CsCl-type NdCd
functional: r2SCAN
rigidity modulus: 20.3 GPa
Young's modulus (Y): 53.8 GPa
Poisson's ratio: 0.33
theoretical density: 7.52 g cm⁻³
incompressibility K: 52.1 GPa
universal elastic anisotropy index: 1.8

Sc3CoAl in C2/m
functional: r2SCAN
rigidity modulus: 34.8 GPa
Young's modulus (Y): 90.2 GPa
Poisson's ratio: 0.29
theoretical density: 3.84 g cm⁻³
incompressibility K: 71.9 GPa
universal elastic anisotropy index: 1.8

monoclinic Ag₂P₂O₇ in C2/c
functional: r2SCAN
rigidity modulus: 25.3 GPa
Young's modulus (Y): 63.0 GPa
Poisson's ratio: 0.25
theoretical density: 4.37 g cm⁻³
incompressibility K: 33.7 GPa
universal elastic anisotropy index: 3.4

tetragonal Pr-Cu-Al compound PrCuAl₃ in I4mm
functional: r2SCAN
rigidity modulus: 59 GPa
Young's modulus (Y): 146 GPa